DFT results

Cs3Y3HfS8 [R-3m] by r2SCAN+rVV10 → volume 29.4 Å³/atom
Mn2Er [Cmcm] by r2SCAN → maximum atomic-sphere spin moment excluding 4f moments 3.83 μB
NiWO4 (nickel tungsten oxide) [P2/c] by PBEsol (remark: not the ground state) → lowest zone-center optical phonon frequency (negative if imaginary) 97.85 cm^-1
Sc3P2Te [P-3m1] by r2SCAN → reflectance trough wavelength 670 nm, reflectance at the local minimum of the reflection spectrum 31 %